compound	symmetry	system	theory	remark	result
InGaSb2 (112) [zincblende (110)]/CdZnTe2 (112) [zincblende (110)] heterojunction, coincidence cell 2	-	-	r2SCAN+rVV10 with HSE06 band edges	not checked against measurements	valence band offset (InGaSb2 relative to CdZnTe2) 0.78 eV; conduction band offset (InGaSb2 relative to CdZnTe2) -0.64 eV
AgCd2GaSe4	Cm	-	r2SCAN+rVV10	-	electron occupation of the 4p subshell per gallium atom 1.7; electron occupation of the 4p subshell per selenium atom 4.9; normalized first moment of the occupied Se 4p projected density of states about the VBM -2.89 eV
HfAl2Si	Cmcm	-	r2SCAN	-	reflectance at 450 nm 61 %; reflectance at 550 nm 63 %; reflectance at 633 nm 64 %; reflectance at 650 nm 64 %
VWMo	Amm2	-	r2SCAN	-	orbital-resolved DOS at EF for V 3d (eV⁻¹ per V atom) 0.47; orbital-resolved DOS at EF for W 5d (eV⁻¹ per W atom) 0.23; orbital-resolved DOS at EF for Mo 4d (eV⁻¹ per Mo atom) 0.27
Ba4La3F17	P1	zirconium-on-lanthanum substitution (Zr_La), at (0.2, 0.89, 0.35) on Wyckoff site 1a, growth optimized to form this defect	r2SCAN with HSE06 band edges	-	energy of defect formation with the Fermi level at the gap centre -1.48 eV
YLuCu2Te4	P2/m	-	AM05	doubtful: it includes the strain energy of another functional's geometry	formation energy -0.83 eV/atom
TiFePd2	P4/mmm	-	r2SCAN	-	DOS at the Fermi level 0.49 per eV per atom
Sc3Te2Se	C2/m	-	r2SCAN	-	density of states at the Fermi energy including spin-orbit interaction 0.40 per eV per atom